{"compound": "Pd2ZrMg2", "space_group": "Cmmm", "method": "DFT (r2SCAN)", "Bader volume averaged over Mg sites [Å³]": 11.8, "Bader volume averaged over Zr sites [Å³]": 14.3, "Bader volume averaged over Pd sites [Å³]": 28.6}
{"compound": "Ga2AgCuSc4", "space_group": "R-3m", "method": "DFT (r2SCAN)", "Bader volume averaged over Sc sites [Å³]": 12.0, "Bader volume averaged over Cu sites [Å³]": 22.6, "Bader volume averaged over Ag sites [Å³]": 25.5, "Bader volume averaged over Ga sites [Å³]": 26.6}
{"compound": "ScCoPt2", "space_group": "P4/mmm", "method": "DFT (r2SCAN)", "Bader volume averaged over Sc sites [Å³]": 9.2, "Bader volume averaged over Co sites [Å³]": 11.9, "Bader volume averaged over Pt sites [Å³]": 19.6}
{"compound": "AuPdCa", "space_group": "Imma", "method": "DFT (r2SCAN)", "Bader volume averaged over Ca sites [Å³]": 14.0, "Bader volume averaged over Pd sites [Å³]": 21.6, "Bader volume averaged over Au sites [Å³]": 24.1}
{"compound": "ZrPuN2Te", "space_group": "P21/m", "method": "DFT (r2SCAN)", "Bader volume averaged over Pu sites [Å³]": 18.7, "Bader volume averaged over Zr sites [Å³]": 12.6, "Bader volume averaged over N sites [Å³]": 13.5, "Bader volume averaged over Te sites [Å³]": 39.5}
{"compound": "CuTlSe2", "space_group": "I-42d", "method": "DFT (r2SCAN)", "Bader volume averaged over Tl sites [Å³]": 26.9, "Bader volume averaged over Cu sites [Å³]": 15.5, "Bader volume averaged over Se sites [Å³]": 30.1}
{"compound": "Ir3MnSc2", "space_group": "P63/mmc", "method": "DFT (r2SCAN)", "Bader volume averaged over Sc sites [Å³]": 10.7, "Bader volume averaged over Mn sites [Å³]": 11.5, "Bader volume averaged over Ir sites [Å³]": 21.6}
{"compound": "CaSc2Pd2", "space_group": "P4/mbm", "method": "DFT (r2SCAN)", "Bader volume averaged over Ca sites [Å³]": 15.6, "Bader volume averaged over Sc sites [Å³]": 12.9, "Bader volume averaged over Pd sites [Å³]": 32.2}
{"compound": "Pt8SiB2", "space_group": "C2/m", "method": "DFT (r2SCAN)", "Bader volume averaged over Pt sites [Å³]": 17.2, "Bader volume averaged over Si sites [Å³]": 6.9, "Bader volume averaged over B sites [Å³]": 6.0}
{"compound": "Sr2Pd3Ge4Si", "space_group": "P-4m2", "method": "DFT (r2SCAN)", "Bader volume averaged over Sr sites [Å³]": 18.1, "Bader volume averaged over Pd sites [Å³]": 21.5, "Bader volume averaged over Ge sites [Å³]": 19.3, "Bader volume averaged over Si sites [Å³]": 19.7}
{"compound": "FeBaSi4O10", "space_group": "P4/nmm", "method": "r2SCAN+U", "Bader volume averaged over Ba sites [Å³]": 24.9, "Bader volume averaged over Fe sites [Å³]": 15.6, "Bader volume averaged over Si sites [Å³]": 2.7, "Bader volume averaged over O sites [Å³]": 17.6}
{"compound": "PbSeO4", "space_group": "P21/c", "method": "DFT (r2SCAN)", "Bader volume averaged over Pb sites [Å³]": 20.7, "Bader volume averaged over Se sites [Å³]": 8.3, "Bader volume averaged over O sites [Å³]": 15.4}
{"compound": "C2H8N6O2", "space_group": "Pna21", "method": "r2SCAN+rVV10", "Bader volume averaged over C sites [Å³]": 3.8, "Bader volume averaged over H sites [Å³]": 3.2, "Bader volume averaged over O sites [Å³]": 16.0, "Bader volume averaged over N sites [Å³]": 13.4}
{"compound": "Sn3RuSr", "space_group": "I4mm", "method": "DFT (r2SCAN)", "Bader volume averaged over Sr sites [Å³]": 20.4, "Bader volume averaged over Ru sites [Å³]": 24.4, "Bader volume averaged over Sn sites [Å³]": 28.2}
{"compound": "InVNb2", "space_group": "P4/mmm", "method": "DFT (r2SCAN)", "Bader volume averaged over Nb sites [Å³]": 18.1, "Bader volume averaged over V sites [Å³]": 12.8, "Bader volume averaged over In sites [Å³]": 21.8}
{"compound": "Al3BC3", "space_group": "P63/mmc", "method": "DFT (r2SCAN)", "Bader volume averaged over Al sites [Å³]": 4.3, "Bader volume averaged over B sites [Å³]": 3.9, "Bader volume averaged over C sites [Å³]": 20.9}
{"compound": "SnHfF6", "space_group": "C2/m", "method": "DFT (r2SCAN)", "Bader volume averaged over Hf sites [Å³]": 9.8, "Bader volume averaged over Sn sites [Å³]": 20.7, "Bader volume averaged over F sites [Å³]": 17.9}
{"compound": "Ru2HfSi", "space_group": "Fm-3m", "method": "DFT (r2SCAN)", "Bader volume averaged over Ru sites [Å³]": 16.9, "Bader volume averaged over Hf sites [Å³]": 11.4, "Bader volume averaged over Si sites [Å³]": 12.9}
{"compound": "LaLiGe", "space_group": "P-62m", "method": "DFT (r2SCAN)", "Bader volume averaged over Li sites [Å³]": 4.0, "Bader volume averaged over La sites [Å³]": 25.5, "Bader volume averaged over Ge sites [Å³]": 42.2}
{"compound": "SnRh2Mg", "space_group": "P4/mmm", "method": "DFT (r2SCAN)", "Bader volume averaged over Mg sites [Å³]": 5.1, "Bader volume averaged over Rh sites [Å³]": 20.3, "Bader volume averaged over Sn sites [Å³]": 16.5}
{"compound": "InPS4", "space_group": "P-42c", "method": "r2SCAN+rVV10", "Bader volume averaged over In sites [Å³]": 17.8, "Bader volume averaged over P sites [Å³]": 10.8, "Bader volume averaged over S sites [Å³]": 31.4}
{"compound": "SnCsSbF6", "space_group": "P3", "method": "DFT (r2SCAN)", "Bader volume averaged over Cs sites [Å³]": 37.7, "Bader volume averaged over Sn sites [Å³]": 26.5, "Bader volume averaged over Sb sites [Å³]": 20.0, "Bader volume averaged over F sites [Å³]": 16.8}
{"compound": "Ba3Mn2S7", "space_group": "I4/mmm", "method": "DFT (r2SCAN)", "Bader volume averaged over Ba sites [Å³]": 25.7, "Bader volume averaged over Mn sites [Å³]": 9.6, "Bader volume averaged over S sites [Å³]": 26.8}
{"compound": "VGa4LiO8", "space_group": "C2/m", "method": "r2SCAN+U", "Bader volume averaged over Li sites [Å³]": 2.7, "Bader volume averaged over Ga sites [Å³]": 7.8, "Bader volume averaged over V sites [Å³]": 7.7, "Bader volume averaged over O sites [Å³]": 12.2}